DFT results

- W2IrPt in Pmm2: MACE-MPA-0 (machine-learned potential) unit-cell volume 60.86 Å³, number of atoms in the cell 4, volume per atom 15.21 Å³
- KTl2UCl6 in C2/m: r2SCAN+U volume of the unit cell (Z = 2) 683.4 Å³
- rock-salt SnSe: PBE cell volume V (Z = 4) 221.4 Å³, volume per atom 27.68 Å³
- Cu2Ga2O5 in P-1: r2SCAN volume of the unit cell (18 atoms) 187.4 Å³